- CsCeAuSe3 (Cmcm): r2SCAN+rVV10 volume of the unit cell 716.6 Å³, number of formula units Z 4